According to r2SCAN+rVV10, Bi₇PtSb₂₄S₄₈ (P1) (remark: the magnetic order is undecided) has a net magnetic moment μ of 0.01 Bohr magnetons per atom.

According to DFT-r2SCAN, Li₂HoBiS₄ (P2/m) has a NN Li–S separation of 2.70 angstrom, a NN Ho–S separation of 2.73 angstrom and a NN Bi–S separation of 2.80 angstrom.

At the HSE06 + SOC level, electrons in Cs₇Au₅O₂ (Immm) shows a Seebeck coefficient α for a doping density of 1e+18/cm³ at 600 K of -554 uV/K, a Seebeck coefficient α for a doping density of 1e+19/cm³ at 600 K of -359 uV/K, a Seebeck coefficient α for a doping density of 1e+20/cm³ at 600 K of -182 uV/K and a Seebeck coefficient α for a doping density of 1e+21/cm³ at 600 K of -53 uV/K.

According to DFT-r2SCAN, BaRhIn₂ (Cmcm) (remark: without LO-TO splitting) has a highest optical phonon frequency at Γ of 157 1/cm.

At the DFT-r2SCAN level, Hf3FeGe3 (C2/m) shows a heat of formation of -0.60 eV/atom.

According to r2SCAN+U, RbRa₂Fe₂F₉ (P1) has a me* of 12.00 mₑ.

At the DFT-r2SCAN level, TiRhZn (P3̄m1) shows a cell volume per atom of 14.4 Å3/atom.

According to DFT-HSE06, K₄PdO₄ (I4/m) has a calculated energy gap for one spin direction of 4.73 eV.

At the DFT-r2SCAN level, LaRhIrO₆ (P3̄1c) (300 K) shows a median mean free path Λ of thermal energy carriers of 19 nm, a median velocity of the phonons responsible for heat conduction of 2.2 km s⁻¹ and a median τ of heat-carrying phonons of 8.9 ps.

At the r2SCAN with HSE06 band edges level, substitutional Ni on the Mg site (Ni(Mg)) in magnesium orthovanadate (Mg₃V₂O₈) (R3̄m) shows a (2+/+) CTL above the VBM of 0.82 eV, a (2+/+) CTL below the CBM of 4.16 eV, a (+/0) CTL above the VBM of 1.31 eV, a (+/0) CTL below the CBM of 3.66 eV and a (0/-) CTL above the VBM of 4.32 eV.

At the DFT-PBEsol level, Cd₄SnSe₂Te₃ (R3m) shows a calculated band gap Eg of 0.00 eV.

At the DFT-r2SCAN level, RbCrIO₆ (C2) shows a bandgap pressure coefficient αP of -3.3 meV/GPa, a calculated bandgap volume deformation potential αV of 0.15 eV, a calculated change in the smallest direct energy gap per unit volumetric strain of 0.13 eV, a d ln M/d ln V of 0.14 and a bulk modulus of elasticity of 45.5 GPa.